According to r²SCAN+rVV10, rhombohedral Ag₃NpBr₈ [R-3m, rhombohedral] has a cell volume (hexagonal axes, Z = 3) of 1043 Å³.